Computed values

According to r2SCAN+U, with HSE06's ε∞, MgFeO4B warwickite has a highest optical phonon frequency for q → 0 including the nonanalytic term of 1469 cm⁻¹ and a Pekar factor 1/ε∞ − 1/ε_0 of 0.1901.